First-principles data

titanium silver sulfide (Ti₃Ag₃S₈) in R3̄m, neutral Ag vacancy (6-fold site), 28-atom simulation cell | HSE06 | mean density of states in a window of roughly ±0.4 eV centred on EF: 0.176 states/eV per atom
lanthanum gold zinc germanide (LaAuZn₂Ge) in I4mm, Ag dopant on an Au site, 1/5 substitution | PBEsol | mean density of states in a window of roughly ±0.4 eV centred on EF: 0.388 states/eV per atom
ruthenium cobalt silicide (Ru₂Co₃Si₁₀) in R3̄m, pressure: 10 GPa | PBEsol | mean density of states in a window of roughly ±0.4 eV centred on EF: 0.334 states/eV per atom
rubidium palladium copper chloride (Rb₂PdCuCl₆) in Fm3̄m | PBEsol | mean density of states in a window of roughly ±0.4 eV centred on EF: 0.221 states/eV per atom | GH: 12.66 GPa | isotropic Young's modulus in the Voigt–Reuss–Hill (VRH) scheme: 34.86 GPa | maximum zone-centre vibrational frequency of the computational cell: 287.1 1/cm | νH: 0.378 | polycrystalline P-wave velocity: 3.983 km s⁻¹
beta-molybdenum digermanide, Pb dopant on a Mo site, 6.25% Pb doping | LDA | mean density of states in a window of roughly ±0.4 eV centred on EF: 0.298 states/eV per atom
W2NiPt in Pmmm | r2SCAN | mean density of states in a window of roughly ±0.4 eV centred on EF: 0.732 states/eV per atom
Pd-Ga compound PdGa in Pm3̄m | MS-PBEl | mean density of states in a window of roughly ±0.4 eV centred on EF: 0.343 states/eV per atom
Hf-Zr-Mg compound HfZr₂Mg₃ in I4/mmm, -3% equibiaxial strain in (110) | optB88-vdW | mean density of states in a window of roughly ±0.4 eV centred on EF: 0.784 states/eV per atom
Pt2Al in Pmma, +3% biaxial strain in the (001) plane | HSE06 | mean density of states in a window of roughly ±0.4 eV centred on EF: 0.185 states/eV per atom
Ni-Au-In compound Ni₃AuIn₈ in Pm3̄m | OFR2 | mean density of states in a window of roughly ±0.4 eV centred on EF: 0.432 states/eV per atom
AlB2-type tantalum diboride in P6/mmm, Te dopant on a B site, 1/16 substitution | PBEsol | mean density of states in a window of roughly ±0.4 eV centred on EF: 0.363 states/eV per atom
TiMo₃Se₆Te₂ in Imm2, pressure: 2 GPa | rev-vdW-DF2 | mean density of states in a window of roughly ±0.4 eV centred on EF: 0.451 states/eV per atom